{"formula": "Cs2SnI6", "sg": "Fm-3m", "xc": "MACE-MPA-0 (machine-learned potential)", "unit cell volume (36 atoms) [Å³]": 1736}
{"formula": "Cu8SiGe", "sg": "P4/m", "xc": "HSEsol", "unit cell volume [Å³]": 118.1, "number of formula units Z": 1}
{"formula": "cubic niobium nitride", "xc": "LDA", "cell volume V [Å³]": 84.72, "number of atoms in the cell": 8}
{"formula": "Pt2HgCd", "sg": "I4/mmm", "xc": "r2SCAN", "volume of the unit cell [Å³]": 138.4, "number of formula units Z": 2}
{"formula": "Cd2Zn2S3Te", "sg": "R3m", "xc": "Stillinger-Weber (force field)", "unit cell volume (hexagonal axes, 24 atoms) [Å³]": 577.1}
{"formula": "Nb3Si2", "sg": "P4/mbm", "xc": "PBEsol", "volume of the conventional unit cell [Å³]": 156.1, "number of atoms in the cell": 10, "volume per atom [Å³]": 15.61}
{"formula": "KLuW2O8", "sg": "C2/c", "xc": "rev-vdW-DF2", "volume of the unit cell [Å³]": 621.6, "number of atoms in the cell": 48}
{"formula": "BiHg2BeF7", "sg": "P1", "xc": "r2SCAN", "unit cell volume (11 atoms) [Å³]": 169.1, "volume per atom [Å³]": 15.37}
{"formula": "rock-salt titanium carbide", "sg": "Fm-3m", "xc": "r2SCAN", "unit cell volume [Å³]": 81.04, "number of atoms in the cell": 8, "volume per atom [Å³]": 10.13}
{"formula": "CaFe2O4-type BaGd2O4", "xc": "r2SCAN", "unit cell volume (28 atoms) [Å³]": 452.2}
{"formula": "Ca4P2I", "sg": "R-3m", "xc": "r2SCAN", "unit cell volume (hexagonal axes, Z = 3) [Å³]": 675.4}
{"formula": "Hf3Si3As8", "sg": "Imm2", "xc": "PET-MAD-S 1.6 (machine-learned potential)", "cell volume V (28 atoms) [Å³]": 623.8, "volume per atom [Å³]": 22.28}
{"formula": "Pa2ClF8", "sg": "C2/m", "xc": "r2SCAN", "volume of the conventional unit cell (Z = 2) [Å³]": 447.9}
{"formula": "Cu2SnSiO6", "sg": "R3", "xc": "MACE-MPA-0 (machine-learned potential)", "unit-cell volume (hexagonal axes) [Å³]": 326.4, "number of atoms in the cell": 30}
{"formula": "Zr6RuS", "sg": "P-1", "xc": "HSE06", "volume of the unit cell (8 atoms) [Å³]": 167.1}
{"formula": "Mn2Fe3Co3", "sg": "R-3m", "xc": "PBEsol", "unit-cell volume (hexagonal axes, 24 atoms) [Å³]": 263.1}
{"formula": "LaMg6In2", "sg": "P4/mmm", "xc": "vdW-DF3-opt2", "conventional cell volume (Z = 1) [Å³]": 222.3}
{"formula": "Ta2RuPt", "sg": "Cmmm", "xc": "PBEsol", "unit-cell volume (16 atoms) [Å³]": 251.6, "volume per atom [Å³]": 15.73}
{"formula": "Mg2Ta2O5", "sg": "P-3", "xc": "r2SCAN", "volume of the unit cell [Å³]": 602.6, "number of formula units Z": 6}
{"formula": "Rh2PdAl", "sg": "P4/mmm", "xc": "r2SCAN", "conventional cell volume [Å³]": 55.69, "number of atoms in the cell": 4}
{"formula": "Ho2CoC", "sg": "P2_1/m", "xc": "r2SCAN", "volume of the unit cell [Å³]": 291.2, "number of formula units Z": 4, "volume per atom [Å³]": 18.20}
{"formula": "Li2ZnGe", "sg": "F-43m", "xc": "rev-vdW-DF2", "cell volume V (Z = 4) [Å³]": 230.2}
{"formula": "Sc3In2YN6", "sg": "P2/m", "xc": "LDA", "conventional cell volume (Z = 1) [Å³]": 142.0}
{"formula": "InSiTe3", "sg": "P-31m", "xc": "sX-LDA", "unit cell volume [Å³]": 300.8, "number of atoms in the cell": 10}
{"formula": "Co3Ni5B4", "sg": "Amm2", "xc": "PBE", "unit cell volume (24 atoms) [Å³]": 209.5}
{"formula": "SrFeO3 (strontium ferrate(IV))", "sg": "C2/m", "xc": "r2SCAN", "unit cell volume (Z = 8) [Å³]": 484.0}
{"formula": "Nb3Mo3RhAl", "sg": "Pmm2", "xc": "PET-OMat-S (machine-learned potential)", "volume of the unit cell (Z = 1) [Å³]": 131.1, "volume per atom [Å³]": 16.39}
{"formula": "Li2CdZnSb2", "sg": "R3m", "xc": "PBEsol", "unit cell volume (hexagonal axes, 18 atoms) [Å³]": 405.8}
{"formula": "HfOsAs", "sg": "F-43m", "xc": "r2SCAN", "unit cell volume [Å³]": 227.4, "number of atoms in the cell": 12, "volume per atom [Å³]": 18.95}
{"formula": "MgRu2O6", "sg": "Pbcn", "xc": "r2SCAN+rVV10", "cell volume (Z = 4) [Å³]": 380.2}
{"formula": "Sr2RuH4", "sg": "I4/mmm", "xc": "r2SCANh", "unit cell volume [Å³]": 209.2, "number of atoms in the cell": 14, "volume per atom [Å³]": 14.94}
{"formula": "rock-salt CoO", "sg": "Fm-3m", "xc": "rigid-ion Morse (force field)", "remark": "not the ground state", "unit cell volume [Å³]": 76.38, "number of formula units Z": 4}